DFT results

CsHF in No. 12
functional: PBE0
calculated widest band gap in the vicinity of the Fermi level: 8.095 eV
calculated energy gap between occupied and unoccupied states: 8.095 eV

disilicon dinitride oxide in No. 36, tin substituting for silicon, 1 out of 16
functional: GW (G₀W₀@PBEsol)
calculated widest band gap in the vicinity of the Fermi level: 6.192 eV
calculated energy gap between occupied and unoccupied states: 6.192 eV

rhombohedral Bi2Te3 in R-3m, Mn substituting for Bi, 1 in 14
functional: N12
calculated widest band gap in the vicinity of the Fermi level: 0.439 eV
calculated energy gap between occupied and unoccupied states: 0.000 eV
measured: undoped Bi2Te3 (R-3m): band gap 0.13 eV (298 K)

Mg2CdZnTe4 in No. 8, antimony substituting for tellurium (next to 2 Cd, 1 Mg and 1 Zn), 1 out of 16
functional: hybrid DFT (HSE06)
calculated widest band gap in the vicinity of the Fermi level: 1.547 eV
calculated energy gap between occupied and unoccupied states: 0.000 eV

Sr3Ga3N5 in No. 2
functional: DFT (r2SCAN)
calculated widest band gap in the vicinity of the Fermi level: 1.894 eV
calculated energy gap between occupied and unoccupied states: 1.894 eV

Cs2GeSe4 in P-1
functional: hybrid DFT (HSE06)
calculated widest band gap in the vicinity of the Fermi level: 2.632 eV
calculated energy gap between occupied and unoccupied states: 2.632 eV

Li3Ba2NbN4 in No. 15
functional: r2SCANh
calculated widest band gap in the vicinity of the Fermi level: 3.461 eV
calculated energy gap between occupied and unoccupied states: 3.461 eV

In8Te4Se3S in No. 6
functional: HSE06+D3(BJ)
calculated widest band gap in the vicinity of the Fermi level: 0.956 eV
calculated energy gap between occupied and unoccupied states: 0.956 eV

InSiTe3 in No. 162
functional: B1WC
calculated widest band gap in the vicinity of the Fermi level: 1.183 eV
calculated energy gap between occupied and unoccupied states: 1.183 eV

Ga3AlSe4 in No. 186, neutral vacant selenium site (site 2 of 4), periodic cell with 48 atoms
functional: HSE06+D3(BJ)
calculated widest band gap in the vicinity of the Fermi level: 1.056 eV
calculated energy gap between occupied and unoccupied states: 1.056 eV

Tl2PbHfS4 in C2/c
functional: SCAN0
calculated widest band gap in the vicinity of the Fermi level: 2.233 eV
calculated energy gap between occupied and unoccupied states: 2.233 eV

GdO2 in No. 12, sulfur substituting for oxygen (4-fold site), 1 out of 16
functional: RS-DDH
calculated widest band gap in the vicinity of the Fermi level: 5.167 eV
calculated energy gap between occupied and unoccupied states: 5.167 eV
total spin magnetic moment of the cell: 56 μ_B
largest local spin magnetic moment μ_spin: 6.848 μ_B

stibnite antimony sulfide in No. 62, selenium substituting for sulfur (2-fold site), 1 out of 24
functional: HSE06+D3
calculated widest band gap in the vicinity of the Fermi level: 1.810 eV
calculated energy gap between occupied and unoccupied states: 1.810 eV
measured: undoped Sb2S3 (orthorhombic, Pnma): band gap 1.7 eV (300 K)

ZnN4H8Cl2 in C2/m, Se substituting for Cl, 1 in 6
functional: hybrid DFT (HSE06)
calculated widest band gap in the vicinity of the Fermi level: 3.373 eV
calculated energy gap between occupied and unoccupied states: 1.380 eV
total spin magnetic moment of the cell: 1 μ_B
largest local spin magnetic moment μ_spin: 0.607 μ_B